First-principles data

crystal & symmetry & functional & remark & result \\
\hline
Y7In8AlTe16 & R-3m & HSEsol & - & unit-cell volume (hexagonal axes, Z = 3) 3081 Å³; volume per atom 32.09 Å³ \\
Y6NbS12 & R-3 & r²SCAN & - & cell volume (hexagonal axes, Z = 3) 1337 Å³; volume per atom 23.45 Å³ \\
PbGeSi10 & Cm & GFN1-xTB (tight binding) & - & conventional cell volume 566.3 Å³; number of atoms in the cell 24; volume per atom 23.60 Å³ \\
Ca3ScNSb2 & Immm & r²SCAN & - & volume of the conventional unit cell 341.3 Å³; number of atoms in the cell 14 \\
CuAlTa4Te4 & P422 & r2SCAN+rVV10 & - & unit-cell volume (20 atoms) 522.8 Å³ \\
HfZr2N3 & I4/mmm & SevenNet-l3i5 (machine-learned potential) & - & volume of the conventional unit cell (12 atoms) 144.9 Å³ \\
HgSn3Te3Se & Amm2 & HISS & - & cell volume 505.2 Å³; number of atoms in the cell 16 \\
Sn2SiS4 & P21/c & r2SCAN+rVV10 & - & unit cell volume (Z = 4) 683.5 Å³ \\
Li3InP2 & P42/nmc & HSE & - & volume of the conventional unit cell (Z = 8) 857.8 Å³ \\
Ta4RuB4 & Immm & GGA-PBE & - & unit-cell volume 209.9 Å³; number of formula units Z 2 \\
CdSnO2 & P4mm & PBE+D3 & - & volume of the conventional unit cell (Z = 1) 69.75 Å³ \\
Ta2NbPtS8 & Pmm2 & rVV10 & - & cell volume V (12 atoms) 242.3 Å³ \\
BaCu4Sb2 & R-3m & GGA-PBEsol & - & unit cell volume (hexagonal axes, 21 atoms) 417.9 Å³ \\
Na3Cu2F5 & I4/mmm & SevenNet-l3i5 (machine-learned potential) & doubtful: it relaxed to a cell whose proportions differ from the given one's by over 8% & unit cell volume (Z = 2) 244.5 Å³ \\
Hf2WIn & P4/mmm & optB88-vdW & - & cell volume V (4 atoms) 80.29 Å³ \\
Mn5PdS8 & C2/m & r2SCANh & - & volume of the conventional unit cell 534.8 Å³; number of formula units Z 2 \\